First-principles data

With r²SCAN+rVV10, we obtain for BiO(NO3) [Aem2] a field gradient Vzz (Bi) of 29.1 ×10²¹ V/m², a field gradient's asymmetry (Bi) of 0.93, a quadrupole coupling size (Bi) of 297 MHz, a highest NQR line (Bi) of 45.9 MHz, a field gradient Vzz (N) of 1.13 ×10²¹ V/m² and a field gradient's asymmetry (N) of 0.20. Calculations on K2TlZn2F7 [I4/mmm] with r²SCAN yield a field gradient Vzz (Zn) of -1.05 ×10²¹ V/m², a field gradient's asymmetry (Zn) of 0.00, a quadrupole coupling size (Zn) of 3.09 MHz and a highest NQR line (Zn) of 0.926 MHz. With r²SCAN, we obtain for RhPd6Ag [P4/mmm] a field gradient Vzz (Rh) of -1.18 ×10²¹ V/m², a field gradient's asymmetry (Rh) of 0.00, a field gradient Vzz (Ag) of 1.35 ×10²¹ V/m² and a field gradient's asymmetry (Ag) of 0.00. Calculations on YAuSb2 [P4/nmm] with r²SCAN yield a field gradient Vzz (Y) of 0.32 ×10²¹ V/m² and a field gradient's asymmetry (Y) of 0.00. With r²SCAN, we obtain for CaAu2Sn2 [P4/nmm] a field gradient Vzz (Ca) of 0.78 ×10²¹ V/m², a field gradient's asymmetry (Ca) of 0.00, a quadrupole coupling size (Ca) of 0.769 MHz and a highest NQR line (Ca) of 0.165 MHz. Calculations on CaCd4F10 [I4/mmm] with r²SCAN yield a field gradient Vzz (Ca) of -0.21 ×10²¹ V/m², a field gradient's asymmetry (Ca) of 0.00, a quadrupole coupling size (Ca) of 0.206 MHz and a highest NQR line (Ca) of 0.044 MHz. Calculations on Ba2MgAg4Ga3 [P-4m2] with r²SCAN yield a field gradient Vzz (Ba) of -2.23 ×10²¹ V/m², a field gradient's asymmetry (Ba) of 0.27, a quadrupole coupling size (Ba) of 12.7 MHz, a highest NQR line (Ba) of 6.43 MHz, a field gradient Vzz (Mg) of 0.90 ×10²¹ V/m² and a field gradient's asymmetry (Mg) of 0.00. With r²SCAN+rVV10, we obtain for Cs2NaInAt6 [Fm-3m] a field gradient Vzz (Cs) of 0.00 ×10²¹ V/m², a field gradient Vzz (Na) of 0.00 ×10²¹ V/m², a field gradient Vzz (In) of 0.00 ×10²¹ V/m², a field gradient Vzz (At) of 89.4 ×10²¹ V/m² and a field gradient's asymmetry (At) of 0.00. Calculations on Sc6Ru7Ga16 [Fm-3m] with r²SCAN yield a field gradient Vzz (Sc) of 4.25 ×10²¹ V/m², a field gradient's asymmetry (Sc) of 0.00, a quadrupole coupling size (Sc) of 22.6 MHz and a highest NQR line (Sc) of 4.85 MHz. With r²SCAN+rVV10, we obtain for Ba2MnAlTe5 [Cmc2_1] a field gradient Vzz (Mn) of 1.97 ×10²¹ V/m², a field gradient's asymmetry (Mn) of 0.78, a quadrupole coupling size (Mn) of 15.7 MHz, a highest NQR line (Mn) of 4.32 MHz, a field gradient Vzz (Al) of 1.08 ×10²¹ V/m² and a field gradient's asymmetry (Al) of 0.69. Calculations on Ho2CuGe6 [Amm2] with r²SCAN yield a field gradient Vzz (Cu) of -0.98 ×10²¹ V/m², a field gradient's asymmetry (Cu) of 0.26, a quadrupole coupling size (Cu) of 5.22 MHz and a highest NQR line (Cu) of 2.64 MHz. Calculations on YHfAg6 [Pmm2] with r²SCAN yield a field gradient Vzz (Y) of 2.27 ×10²¹ V/m², a field gradient's asymmetry (Y) of 0.46, a field gradient Vzz (Hf) of 6.92 ×10²¹ V/m², a field gradient's asymmetry (Hf) of 0.54, a quadrupole coupling size (Hf) of 564 MHz and a highest NQR line (Hf) of 117 MHz. Calculations on DyPd2Ga [Pnma] with r²SCAN yield a field gradient Vzz (Pd) of -6.23 ×10²¹ V/m², a field gradient's asymmetry (Pd) of 0.77, a quadrupole coupling size (Pd) of 99.4 MHz, a highest NQR line (Pd) of 27.3 MHz, a field gradient Vzz (Ga) of 4.93 ×10²¹ V/m² and a field gradient's asymmetry (Ga) of 0.10. With r²SCAN+rVV10, we obtain for VO2F [Pnma] a field gradient Vzz (V) of -1.28 ×10²¹ V/m², a field gradient's asymmetry (V) of 0.55, a quadrupole coupling size (V) of 1.61 MHz, a highest NQR line (V) of 0.334 MHz, a field gradient Vzz (F) of -7.09 ×10²¹ V/m² and a field gradient's asymmetry (F) of 0.85. With r²SCAN+rVV10, we obtain for Ag2AuSnTe4 [I-42m] a field gradient Vzz (Ag) of -2.35 ×10²¹ V/m², a field gradient's asymmetry (Ag) of 0.00, a field gradient Vzz (Sn) of -0.44 ×10²¹ V/m², a field gradient's asymmetry (Sn) of 0.00, a field gradient Vzz (Te) of 36.5 ×10²¹ V/m² and a field gradient's asymmetry (Te) of 0.42. Calculations on Y6BiP3S2 [C2/m] with r²SCAN yield a field gradient Vzz (Bi) of 3.50 ×10²¹ V/m², a field gradient's asymmetry (Bi) of 0.86, a quadrupole coupling size (Bi) of 35.7 MHz, a highest NQR line (Bi) of 5.58 MHz, a field gradient Vzz (S) of -0.75 ×10²¹ V/m² and a field gradient's asymmetry (S) of 0.17. Calculations on EuIrSn2 [Cmcm] with r²SCAN yield a field gradient Vzz (Eu) of -13.7 ×10²¹ V/m², a field gradient's asymmetry (Eu) of 0.76, a quadrupole coupling size (Eu) of 298 MHz, a highest NQR line (Eu) of 82.1 MHz, a field gradient Vzz (Sn) of 15.5 ×10²¹ V/m² and a field gradient's asymmetry (Sn) of 0.29. With r²SCAN+rVV10, we obtain for Fr2YbI4 [I4/mmm] a field gradient Vzz (Fr) of -3.58 ×10²¹ V/m², a field gradient's asymmetry (Fr) of 0.00, a field gradient Vzz (Yb) of -3.01 ×10²¹ V/m² and a field gradient's asymmetry (Yb) of 0.00. Calculations on KTlO2 [R-3m] with r²SCAN yield a field gradient Vzz (K) of -3.53 ×10²¹ V/m², a field gradient's asymmetry (K) of 0.00, a quadrupole coupling size (K) of 5.15 MHz, a highest NQR line (K) of 2.57 MHz, a field gradient Vzz (Tl) of 11.1 ×10²¹ V/m² and a field gradient's asymmetry (Tl) of 0.00. With r²SCAN+rVV10, we obtain for K4Na3AgCl8 [R-3m] a field gradient Vzz (Na) of 0.29 ×10²¹ V/m², a field gradient's asymmetry (Na) of 0.08, a quadrupole coupling size (Na) of 0.739 MHz, a highest NQR line (Na) of 0.370 MHz, a field gradient Vzz (Ag) of 1.89 ×10²¹ V/m² and a field gradient's asymmetry (Ag) of 0.00. With r²SCAN, we obtain for BaAu4In4 [P4_2/nmc] a field gradient Vzz (Ba) of -5.04 ×10²¹ V/m², a field gradient's asymmetry (Ba) of 0.00, a quadrupole coupling size (Ba) of 28.8 MHz, a highest NQR line (Ba) of 14.4 MHz, a field gradient Vzz (In) of 3.78 ×10²¹ V/m² and a field gradient's asymmetry (In) of 0.14. Calculations on LaPa3N6 [P2_1/m] with r²SCAN yield a field gradient Vzz (La) of 5.47 ×10²¹ V/m², a field gradient's asymmetry (La) of 0.63, a quadrupole coupling size (La) of 27.2 MHz and a highest NQR line (La) of 5.60 MHz. With r²SCAN, we obtain for InSe [I4/mmm] a field gradient Vzz (In) of -20.8 ×10²¹ V/m², a field gradient's asymmetry (In) of 0.00, a quadrupole coupling size (In) of 389 MHz, a highest NQR line (In) of 64.8 MHz, a field gradient Vzz (Se) of 8.04 ×10²¹ V/m² and a field gradient's asymmetry (Se) of 0.00. Calculations on Cs6IBr5 [C2/m] with r²SCAN+rVV10 yield a field gradient Vzz (I) of -0.53 ×10²¹ V/m², a field gradient's asymmetry (I) of 0.02, a quadrupole coupling size (I) of 8.81 MHz and a highest NQR line (I) of 2.64 MHz.